{"formula": "Nb6CN5", "sg": "P-31m", "xc": "vdW-DF-cx", "density of states N(E) averaged over approximately EF ± 0.4 eV [states/eV per atom]": 0.298}
{"formula": "CsCl-type LiPd", "sg": "Pm-3m", "xc": "PBEsol", "density of states N(E) averaged over approximately EF ± 0.4 eV [states/eV per atom]": 0.352, "shear modulus (VRH average) [GPa]": 35.06, "Hill-averaged Young's modulus [GPa]": 92.62, "c11 [GPa]": 112.8, "c12 [GPa]": 72.96, "c44 [GPa]": 51.15}
{"formula": "TiSn3S5Se3", "sg": "P1", "xc": "optB86b-vdW", "remark": "doubtful: the average over energy may be far from the value at the Fermi level itself, and can even change the other way", "density of states N(E) averaged over approximately EF ± 0.4 eV [states/eV per atom]": 0.281}
{"formula": "Sc2Co4SnGe", "sg": "P4/nmm", "case": "on the lattice of Sc2Ir4SnGe", "xc": "LDA", "density of states N(E) averaged over approximately EF ± 0.4 eV [states/eV per atom]": 0.943}
{"formula": "Sr2MnGa2O6", "sg": "R-3m", "case": "at 5 GPa", "xc": "TASK", "density of states N(E) averaged over approximately EF ± 0.4 eV [states/eV per atom]": 0.082, "spin polarization near the Fermi level [%]": 84.82, "largest local magnetic moment (spin contribution) [Bohr magnetons]": 3.276}
{"formula": "NiPtCu8", "sg": "P4/m", "xc": "HSE06", "density of states N(E) averaged over approximately EF ± 0.4 eV [states/eV per atom]": 0.284, "mixing enthalpy with respect to I4/m PtCu4 and I4/m NiCu4 [meV atom⁻¹]": 3.376}
{"formula": "CsAg2Bi", "sg": "Pmmn", "xc": "HSE06", "density of states N(E) averaged over approximately EF ± 0.4 eV [states/eV per atom]": 0.109, "shear modulus (VRH average) [GPa]": 8.28, "Hill-averaged Young's modulus [GPa]": 21.75, "highest Γ-point phonon frequency of the simulation cell [cm^-1]": 152.1, "Voigt-Reuss-Hill Poisson ratio ν_VRH": 0.314, "longitudinal wave speed cL in a polycrystal [km s⁻¹]": 2.155}
{"formula": "CdHgO2", "sg": "Pmmn", "xc": "rVV10", "density of states N(E) averaged over approximately EF ± 0.4 eV [states/eV per atom]": 0.343, "highest Γ-point phonon frequency of the simulation cell [cm^-1]": 346.7}
{"formula": "Ti2V4Pd3", "sg": "Fmm2", "xc": "r²SCAN+SOC", "density of states N(E) averaged over approximately EF ± 0.4 eV [states/eV per atom]": 1.318}
{"formula": "TiWCN", "sg": "P3", "case": "neutral W vacancy (next to 3 C and 3 N), 36-atom cell", "xc": "r2SCAN", "remark": "doubtful: the cells may differ in a second way, such as a distortion that only some of them made, so their differences needn't come from the stated change", "density of states N(E) averaged over approximately EF ± 0.4 eV [states/eV per atom]": 0.375}
{"formula": "Zr3Ge", "sg": "P1", "case": "point defect Zr_i^{0}, 32-site supercell", "xc": "r2SCAN", "density of states N(E) averaged over approximately EF ± 0.4 eV [states/eV per atom]": 0.849}
{"formula": "Mg3Pt2Au", "sg": "P4/mmm", "xc": "MS0", "density of states N(E) averaged over approximately EF ± 0.4 eV [states/eV per atom]": 0.234}
{"formula": "BaMgAu2Ga", "sg": "I-4m2", "case": "point defect V_Au^{0}, 25-site supercell", "xc": "HSE06", "density of states N(E) averaged over approximately EF ± 0.4 eV [states/eV per atom]": 0.452}
{"formula": "MgPd4Zn2Ga", "sg": "P4/mmm", "xc": "WC", "density of states N(E) averaged over approximately EF ± 0.4 eV [states/eV per atom]": 0.308}
{"formula": "HfNb2P", "sg": "Cmcm", "case": "Zr substituting for Hf, 1 in 6", "xc": "vdW-DF2", "density of states N(E) averaged over approximately EF ± 0.4 eV [states/eV per atom]": 0.546}
{"formula": "Al2PN", "sg": "P4/mmm", "xc": "PBEsol", "density of states N(E) averaged over approximately EF ± 0.4 eV [states/eV per atom]": 0.180, "highest Γ-point phonon frequency of the simulation cell [cm^-1]": 545.8}
{"formula": "Ge8SiC7", "sg": "P3m1", "xc": "LDA", "density of states N(E) averaged over approximately EF ± 0.4 eV [states/eV per atom]": 0.244}
{"formula": "CuTi4InSe8", "sg": "I-4m2", "case": "neutral Se vacancy (next to 1 In and 3 Ti), 28-atom cell", "xc": "PBEsol", "density of states N(E) averaged over approximately EF ± 0.4 eV [states/eV per atom]": 0.664, "spin polarization near the Fermi level [%]": 1.80, "cell spin magnetic moment [Bohr magnetons]": 0.451, "largest local magnetic moment (spin contribution) [Bohr magnetons]": 0.549}
{"formula": "LaRu2Zn2C", "sg": "P4/mmm", "case": "neutral C vacancy, 24-atom cell", "xc": "PBEsol", "density of states N(E) averaged over approximately EF ± 0.4 eV [states/eV per atom]": 0.671}
{"formula": "Sn2Ge3", "sg": "C2/m", "xc": "optPBE-vdW", "density of states N(E) averaged over approximately EF ± 0.4 eV [states/eV per atom]": 0.114}
{"formula": "CaMoO3", "sg": "Pnma", "case": "Sb substituting for Ca, 25% Sb", "xc": "HSE06", "density of states N(E) averaged over approximately EF ± 0.4 eV [states/eV per atom]": 0.220}
{"formula": "W3Si5C8", "sg": "Pm", "case": "point defect N_C (site 6 of 8), 1 in every 16 substituted", "xc": "HSE06", "remark": "doubtful: the cells may differ in a second way, such as a distortion that only some of them made, so their differences needn't come from the stated change", "density of states N(E) averaged over approximately EF ± 0.4 eV [states/eV per atom]": 0.143}
{"formula": "Y2Pt3CuGe4", "sg": "P-4m2", "case": "point defect V_Pt^{0} (4-fold site), 30-site supercell", "xc": "HSE06", "density of states N(E) averaged over approximately EF ± 0.4 eV [states/eV per atom]": 0.341}
{"formula": "Ti2Rh4Ni2B", "sg": "I4/mmm", "case": "point defect Hf_Ti, 1 in every 8 substituted", "xc": "PBEsol", "density of states N(E) averaged over approximately EF ± 0.4 eV [states/eV per atom]": 0.547}
{"formula": "Cu3Au-type TiPt3", "case": "point defect Na_Pt, 1 in every 24 substituted", "xc": "r²SCAN+SOC", "density of states N(E) averaged over approximately EF ± 0.4 eV [states/eV per atom]": 0.735}
{"formula": "In3Ga3N5As", "sg": "Cm", "xc": "r2SCAN", "density of states N(E) averaged over approximately EF ± 0.4 eV [states/eV per atom]": 0.070}
{"formula": "CuIrAl4", "sg": "P4/mmm", "case": "superlattice with 1/1 periodicity", "xc": "MS2", "density of states N(E) averaged over approximately EF ± 0.4 eV [states/eV per atom]": 0.412}
{"formula": "Pd5Pt3Si4", "sg": "I-42m", "xc": "PBEsol", "density of states N(E) averaged over approximately EF ± 0.4 eV [states/eV per atom]": 0.363, "shear modulus (VRH average) [GPa]": 55.04, "Hill-averaged Young's modulus [GPa]": 151.2, "highest Γ-point phonon frequency of the simulation cell [cm^-1]": 405.7, "mixing enthalpy with respect to I4/mmm Pt2Si and I4/mmm Pd2Si [meV atom⁻¹]": -16.26, "Voigt-Reuss-Hill Poisson ratio ν_VRH": 0.374}
{"formula": "TaSeS", "sg": "P2/m", "xc": "LDA", "density of states N(E) averaged over approximately EF ± 0.4 eV [states/eV per atom]": 0.473}
{"formula": "NpAlGa", "sg": "P6/mmm", "case": "P6/mmm ordering, 20% unlike pairs", "xc": "PBEsol", "density of states N(E) averaged over approximately EF ± 0.4 eV [states/eV per atom]": 1.593, "spin polarization near the Fermi level [%]": 38.53, "largest local magnetic moment (spin contribution) [Bohr magnetons]": 3.295}
{"formula": "rock salt indium antimonide", "sg": "Fm-3m", "xc": "TPSS", "density of states N(E) averaged over approximately EF ± 0.4 eV [states/eV per atom]": 0.603}
{"formula": "Fe11Ge5", "sg": "Pm-3m", "case": "point defect Fe_Ge^{0} (site 2 of 3), 32-site supercell", "xc": "r²SCAN+rVV10", "density of states N(E) averaged over approximately EF ± 0.4 eV [states/eV per atom]": 0.802, "spin polarization near the Fermi level [%]": -52.35, "cell spin magnetic moment [Bohr magnetons]": 55.73, "largest local magnetic moment (spin contribution) [Bohr magnetons]": 3.041}